Simulation summary

- C14H12N2O3 (P-1): r²SCAN+rVV10 electrons per atom (filled shells, N 2p) 3.7, band centre from the valence band top (filled shells, N 2p) -4.56 eV